DFT results

According to r2SCAN, Y2NiZnSi2 (space group Pmm2, no. 25) has a field gradient Vzz (Ni) of 2.08 ×10²¹ V/m², a field gradient's asymmetry (Ni) of 0.13, a quadrupole coupling size (Ni) of 8.13 MHz, a highest NQR line (Ni) of 4.08 MHz, a field gradient Vzz (Zn) of 2.98 ×10²¹ V/m² and a field gradient's asymmetry (Zn) of 0.32.

At the r2SCAN level, CaAgAu2 (space group Pmmn, no. 59) shows a field gradient Vzz (Ca) of 0.23 ×10²¹ V/m², a field gradient's asymmetry (Ca) of 0.40, a quadrupole coupling size (Ca) of 0.226 MHz, a highest NQR line (Ca) of 0.048 MHz, a field gradient Vzz (Ag) of 2.39 ×10²¹ V/m² and a field gradient's asymmetry (Ag) of 0.36.

According to r2SCAN+rVV10, NaScIn2Br6 (space group R3, no. 146) has a field gradient Vzz (Na) of 0.23 ×10²¹ V/m², a field gradient's asymmetry (Na) of 0.00, a quadrupole coupling size (Na) of 0.576 MHz, a highest NQR line (Na) of 0.288 MHz, a field gradient Vzz (Sc) of 0.29 ×10²¹ V/m² and a field gradient's asymmetry (Sc) of 0.00.

According to r2SCAN, Cs5Au4Cl (space group Immm, no. 71) has a field gradient Vzz (Cl) of -0.35 ×10²¹ V/m², a field gradient's asymmetry (Cl) of 0.94, a quadrupole coupling size (Cl) of 0.689 MHz and a highest NQR line (Cl) of 0.392 MHz.

At the r2SCAN+rVV10 level, SnIrSe4 (space group C2/m, no. 12) shows a field gradient Vzz (Sn) of -7.76 ×10²¹ V/m² and a field gradient's asymmetry (Sn) of 0.49.

According to r2SCAN+rVV10, CaPdBi3 (space group Amm2, no. 38) has a field gradient Vzz (Ca) of -1.62 ×10²¹ V/m², a field gradient's asymmetry (Ca) of 0.70, a quadrupole coupling size (Ca) of 1.60 MHz, a highest NQR line (Ca) of 0.325 MHz, a field gradient Vzz (Pd) of 0.26 ×10²¹ V/m² and a field gradient's asymmetry (Pd) of 0.65.

At the r2SCAN+rVV10 level, C3H7N4Cl (space group C2/c) shows a field gradient Vzz (Cl) of -1.69 ×10²¹ V/m², a field gradient's asymmetry (Cl) of 0.69, a quadrupole coupling size (Cl) of 3.34 MHz and a highest NQR line (Cl) of 1.80 MHz.

According to r2SCAN+rVV10, Ba2TeI2 (space group P-3m1, no. 164) has a field gradient Vzz (I) of -1.50 ×10²¹ V/m², a field gradient's asymmetry (I) of 0.00, a quadrupole coupling size (I) of 25.0 MHz and a highest NQR line (I) of 7.49 MHz.

At the r2SCAN level, Co2VSi (space group P4/mmm, no. 123) shows a field gradient Vzz (Co) of -1.47 ×10²¹ V/m², a field gradient's asymmetry (Co) of 0.00, a quadrupole coupling size (Co) of 14.9 MHz, a highest NQR line (Co) of 3.19 MHz, a field gradient Vzz (V) of 2.22 ×10²¹ V/m² and a field gradient's asymmetry (V) of 0.00.

At the r2SCAN level, InCr2Se4 (space group Fd-3m, no. 227) shows a field gradient Vzz (In) of 0.00 ×10²¹ V/m², a field gradient Vzz (Cr) of -0.75 ×10²¹ V/m², a field gradient's asymmetry (Cr) of 0.00, a quadrupole coupling size (Cr) of 2.72 MHz, a highest NQR line (Cr) of 1.36 MHz and a field gradient Vzz (Se) of 15.7 ×10²¹ V/m².

At the r2SCAN level, NiPd4 (space group I4/mmm, no. 139) shows a field gradient Vzz (Ni) of 1.48 ×10²¹ V/m², a field gradient's asymmetry (Ni) of 0.00, a quadrupole coupling size (Ni) of 5.81 MHz and a highest NQR line (Ni) of 2.90 MHz.

At the r2SCAN level, NbPdZn2 (space group P4/mmm, no. 123) shows a field gradient Vzz (Nb) of 7.24 ×10²¹ V/m², a field gradient's asymmetry (Nb) of 0.00, a quadrupole coupling size (Nb) of 56.0 MHz, a highest NQR line (Nb) of 9.34 MHz, a field gradient Vzz (Pd) of 1.93 ×10²¹ V/m² and a field gradient's asymmetry (Pd) of 0.00.

At the r2SCAN level, Nb4Ge2C (space group Pbam) shows a field gradient Vzz (Ge) of -10.1 ×10²¹ V/m², a field gradient's asymmetry (Ge) of 0.08, a quadrupole coupling size (Ge) of 47.7 MHz, a highest NQR line (Ge) of 7.94 MHz, a field gradient Vzz (C) of -0.38 ×10²¹ V/m² and a field gradient's asymmetry (C) of 0.16.

According to r2SCAN, BiCoSe (space group Pmn2_1, no. 31) has a field gradient Vzz (Bi) of 81.1 ×10²¹ V/m², a field gradient's asymmetry (Bi) of 0.47, a quadrupole coupling size (Bi) of 828 MHz, a highest NQR line (Bi) of 135 MHz, a field gradient Vzz (Co) of -1.01 ×10²¹ V/m² and a field gradient's asymmetry (Co) of 0.65.

According to r2SCAN, CaReO4Cl (space group C2/m, no. 12) has a field gradient Vzz (Ca) of -0.90 ×10²¹ V/m², a field gradient's asymmetry (Ca) of 0.51, a quadrupole coupling size (Ca) of 0.884 MHz, a highest NQR line (Ca) of 0.184 MHz, a field gradient Vzz (Re) of -0.49 ×10²¹ V/m² and a field gradient's asymmetry (Re) of 0.25.

According to r2SCAN, La2Sc2Mg15 (space group R-3m, no. 166) has a field gradient Vzz (La) of 0.35 ×10²¹ V/m², a field gradient's asymmetry (La) of 0.00, a quadrupole coupling size (La) of 1.76 MHz, a highest NQR line (La) of 0.377 MHz, a field gradient Vzz (Sc) of 0.27 ×10²¹ V/m² and a field gradient's asymmetry (Sc) of 0.00.